Simulation summary

PET-OMAD-S (machine-learned potential) gives cubic MgCu4In (F-43m) (remark: without LO-TO splitting) a highest zone-center phonon frequency of 302 cm-1.
r2SCAN+U gives cubic CaCu3Cr2Sb2O12 (Pn-3) a field gradient Vzz (Ca) of 0.00 ×10²¹ V/m², a field gradient Vzz (Cu) of -9.30 ×10²¹ V/m², a field gradient's asymmetry (Cu) of 0.22, a quadrupole coupling size (Cu) of 49.5 MHz, a highest NQR line (Cu) of 24.9 MHz and a field gradient Vzz (Cr) of -0.79 ×10²¹ V/m².
DFT-HSE06 gives trigonal Co3Pt4Cu5 (P3m1) a net magnetic moment of 0.5 μB/atom.
DFT-r2SCAN predicts that monoclinic CuCrZrS4 (Cm) has a bulk modulus of 64 GPa.
DFT-HSE06 gives N on O's site next to a vacancy of O in HfZrO4 (Pc) (an ordered alloy) (remark: the host may rearrange around N_O–v_O(+7); N_O–v_O(+7) may not be converged; the host may rearrange around N_O(+7); N_O(+7) may not be converged; a level of N_O–v_O may be missing) a binding energy (positive if they attract) (Fermi level at the host's own trapped hole's level) of -0.77 eV.
DFT-r2SCAN predicts that the (110) facet of monoclinic zirconium molybdate (C2/c) has a surface energy of 0.6 J/m2.
DFT-r2SCAN gives rhombohedral Li3Pa3USe8 (R-3m) a states at the Fermi level of 0.37 per eV per atom.
DFT-r2SCAN gives rhombohedral CaMg2Al9 (R-3m) an interband ε2 (3 eV) of 11 and an interband ε2 (5 eV) of 2.5.
DFT-r2SCAN predicts that tetragonal TiCuZn6 (P4/mmm) has a net magnetic moment of 0.0 μB/atom.
Boltzmann equation in the hybrid HSE06 gives CaTa4O11 (P6322) a share of the lattice thermal conductivity that is tunnelling between modes at 300 K by the Boltzmann equation in HSE06 of 30.29 %, a ratio of the best direction's lattice thermal conductivity to the worst's at 300 K by the Boltzmann equation in HSE06 of 1.64, a lattice thermal conductivity in HSE06 at 300 K in the worst direction of 1.82 W/(m K), a mean width of the phonons, as a share of their frequency, at 300 K by the Boltzmann equation in HSE06 of 4.24 % and a mean lattice thermal conductivity at 300 K by the Boltzmann equation in HSE06 of 2.21 W/(m K).
r2SCAN+rVV10 gives triclinic NiAgZnBi2 (P1) a formation energy of 0.0 eV/atom.
r2SCAN + spin-orbit coupling predicts that orthorhombic CrCoNi6 (Amm2) has an orbital moments (spins along b, Co) of 0.073 μB.
DFT-r2SCAN predicts that hexagonal YPd6Si4 (P-6m2) has a shear modulus of 56.8 GPa, a Young's modulus of 154 GPa, a Poisson ratio of 0.35, a density of 8.29 g/cm³, a hydrostatic bulk modulus of 172 GPa and a universal anisotropy index of 0.08.
DFT-r2SCAN gives a Sn substitutional on Fe in orthorhombic FeAl6 (Cmcm) (1 in 4) a density of states within about 0.4 eV of the Fermi level of 0.405 states/eV per atom.
r2SCAN+rVV10 predicts that orthorhombic CsYbInTe3 (Cmcm) has a spin polarisation of current of 26 %.
DFT-r2SCAN predicts that tetragonal NpIr2B2C (I4/mmm) has a permittivity at 633 nm (ε1) of 3.6 and a permittivity at 633 nm (ε2) of 19.
DFT-r2SCAN predicts that orthorhombic scandium monogermanide (Cmcm) has a density of 5.12 g/cm³, an energy above competing phases of -41 meV/atom, a cohesive energy of 4.85 eV/atom and a states at Fermi level of 0.47 per eV per atom.
r2SCAN+rVV10 gives triclinic C36H29N3O8 (P1) a hole mass (at 6° from [1−1−1]) of 37 m_e.
DFT-r2SCAN predicts that monoclinic V2WS6 (C2/m) has a mean field temperature of 353 K, a magnon bandwidth of 314 meV and a fastest magnon speed of 86 km/s.
r2SCAN shifted to the HSE06 gap predicts that cubic Cs2BiF6 (Fm-3m) has a refractive index at long wavelengths of 1.55, an electronic permittivity of 2.41 and a refractive index at 589 nm of 1.57.
DFT-r2SCAN predicts that a dilute Si solute in Al31Si (Pm-3m) has a heat of solution of the dopant of 0.60 eV, a heat of solution of the dopant at saturation of 0.60 eV, a change of volume by one atom of the dopant of -2.4 Å³ and a binding energy of the dopant with a vacancy of 0.09 eV.
Boltzmann equation in PET-MAD, on a structure that the potential relaxed and DFT didn't gives ZnAl4P4S (R3m) (temperature: 300, grain: 20) a mean lattice thermal conductivity at 300 K by the Boltzmann equation in a learned potential of 24.80 W/(m K), a lattice thermal conductivity in its best direction at 300 K by the Boltzmann equation in a learned potential of 30.61 W/(m K), a lattice thermal conductivity in its worst direction at 300 K by the Boltzmann equation in a learned potential of 13.18 W/(m K), a ratio of the best direction's lattice thermal conductivity to the worst's at 300 K by the Boltzmann equation in a learned potential of 2.32, a mean lattice thermal conductivity with one isotope of each element at 300 K by the Boltzmann equation in a learned potential of 25.23 W/(m K) and a mean width of the phonons, as a share of their frequency, at 300 K by the Boltzmann equation in a learned potential of 0.61 %.
DFT-r2SCAN predicts that monoclinic Ca3MgCdO5 (Cm) has a volume of 13 Å³/atom.
r2SCAN+rVV10 predicts that monoclinic Hg4I (C2/m) has a nearest neighbours (Hg–Hg) of 2.82 Å and a nearest neighbours (Hg–I) of 3.08 Å.